First-principles data

## P-AuBr, -4.5% axial strain along [100] at fixed cross-section
PBE+D3(BJ) results
calculated smallest direct gap: 1.408 eV